hexagonal Fe$_{5}$Mn$_{3}$Ti$_{4}$ in P-6m2; r2SCAN meta-GGA; shear modulus 82 GPa; modulus of elasticity 200 GPa
tetragonal Au$_{5}$CaPd in I-4m2; r2SCAN meta-GGA; shear modulus 29.1 GPa; modulus of elasticity 81.0 GPa; Poisson's ratio 0.39; theoretical density 14.1 g/cm³; bulk modulus B 122 GPa; universal anisotropy index (5G_V/G$_{R}$ + K$_{V}$/K$_{R}$ − 6) 1.1
Sr2PbHfSi2O10 in P-1; r2SCAN meta-GGA; shear modulus 59 GPa; modulus of elasticity 150 GPa
trigonal Ge$_{2}$Te$_{3}$ in P-31m; r²SCAN+rVV10; shear modulus 14 GPa; modulus of elasticity 36 GPa